First-principles data

Compound	Symmetry	Functional	Electron density of states mass [m_e]	Effective density of conduction states at 300 K [per cm³]	Distance to the next conduction band [eV]	Hole mass [m_e]	Hole density of states mass [m_e]	Effective density of valence states at 300 K [per cm³]
orthorhombic Ba1 Ce1 Cl8 Tl2	Pmmm, #47	r2SCAN+rVV10	20	2.2e+21	0.00	1.1	1.1	2.9e+19